Simulation summary

formula & symmetry & theory & result \\
\hline
Ca4MgZn5 & P4/mmm & DFT (r2SCAN) & interband contribution to ε$_{2}$ at 0.5 eV 63; interband contribution to ε$_{2}$ at 0.75 eV 26; interband contribution to ε$_{2}$ at 1 eV 12; interband contribution to ε$_{2}$ at 1.25 eV 8.4; interband contribution to ε$_{2}$ at 1.5 eV 7.1; interband contribution to ε$_{2}$ at 2 eV 8.8 \\
AgAuNb$_{2}$S$_{4}$ & No. 164 & DFT (r2SCAN) & interband contribution to ε$_{2}$ at 3 eV 8.2; interband contribution to ε$_{2}$ at 5 eV 13 \\
DyNiB$_{4}$ & No. 139 & DFT (r2SCAN) & interband contribution to ε$_{2}$ at 3 eV 9.6; interband contribution to ε$_{2}$ at 5 eV 7.5 \\
Pd4Cu2Ag & R-3m & DFT (r2SCAN) & interband contribution to ε$_{2}$ at 3 eV 10; interband contribution to ε$_{2}$ at 5 eV 5.5 \\
MgRhIrGa & No. 216 & DFT (r2SCAN) & interband contribution to ε$_{2}$ at 3 eV 12; interband contribution to ε$_{2}$ at 5 eV 4.8 \\
ZrRuPtZn & No. 216 & DFT (r2SCAN) & interband contribution to ε$_{2}$ at 3 eV 21; interband contribution to ε$_{2}$ at 5 eV 11 \\
Ba2Pt3AuSb4 & P-4m2 & r²SCAN+rVV10 & interband contribution to ε$_{2}$ at 3 eV 9.3; interband contribution to ε$_{2}$ at 5 eV 7.5 \\
Sc$_{2}$Ni$_{2}$In & No. 127 & DFT (r2SCAN) & interband contribution to ε$_{2}$ at 3 eV 15; interband contribution to ε$_{2}$ at 5 eV 7.3 \\